Simulation summary

HSE06 run on Cs₂ReO₃Cl₃ (space group Pnma, No. 62), (101) surface plane, top layer 2 Cl, then CsCl, from the bulk band edges finished: surface electron affinity = 3.91 eV
PBEsol run on cotunnite (lead chloride) (space group Pnma, No. 62), (110) surface plane, 7.2 Å slab finished: surface electron affinity = 3.23 eV
HSE06 run on Ba₈In₈O₁₉ (space group Cm, No. 8), (110) surface plane, top layer Ba, then O and In₂O₃, from the bulk band edges finished: surface electron affinity = 1.67 eV
r2SCAN+rVV10 run on La₂FeSnO₆ (space group R3̄, No. 148), (112̄0) surface plane, 11.6 Å slab (remark: not the ground state) finished: surface electron affinity = 3.62 eV
HSE06 run on Pr₂SiO₄(CN₂) (space group P1̄, No. 2), (100) surface plane, top layer N, then Pr, from the bulk band edges (remark: 4f levels left out) finished: surface electron affinity = 0.70 eV
r2SCAN run on ScF3 (space group Pm-3m), (100) surface, ending in half a plane of F over ScF2, from the bulk band edges finished: surface electron affinity = 4.00 eV
HSE06 run on Mn2InCr3Se8 (space group R-3m), (10-10) surface, ending in half a plane of Cr2Se4 over Se, from the bulk band edges finished: surface electron affinity = 4.87 eV
HSE06 run on La₃AuSiS₇ (space group P6₃, No. 173), (101̄0) surface plane, top layer a half-occupied layer of Au, then S, from the bulk band edges finished: surface electron affinity = 3.20 eV
r2SCAN+U run on manganese(IV) selenite (space group P2₁/c, No. 14), (010) surface plane, top layer O, then O, Se, O and Mn, from the bulk band edges finished: surface electron affinity = 7.34 eV
SCAN+rVV10 run on BiAsSe₃, v_Se[0] defect (next to 3 Bi) in a sheet, 45-site supercell (remark: doubtful) finished: electron affinity = 4.89 eV
r2SCAN+rVV10 run on Hg₂CdS₃ (space group Cc, No. 9), (133̄) surface plane, top layer Hg₂CdS₃, then Hg₂CdS₃, from the bulk band edges finished: surface electron affinity = 5.65 eV
HSE06 run on Cs2AgGaCl6 (space group Fm-3m), (110) surface, 10.8 Å film finished: surface electron affinity = 4.26 eV
optB86b-vdW run on InBiSe₂ (space group R3m, No. 160), (112̄0) surface plane, 6.3 Å slab finished: surface electron affinity = 3.97 eV
HSE06 run on C₃H₆N₇NaO₂ (space group C2/c, No. 15), (101̄) surface plane, top layer a half-occupied layer of Na, then N, from the bulk band edges finished: surface electron affinity = 1.49 eV
r2SCAN+U run on Sr₇Mn₄O₁₂ (space group P2₁/c, No. 14), (011) surface plane, top layer a half-occupied layer of O, then O, from the bulk band edges finished: surface electron affinity = 1.54 eV
HSE06 run on NaInGe2O6 (space group C2/c), (11-1) surface, ending in NaO over Ge, from the bulk band edges finished: surface electron affinity = 3.76 eV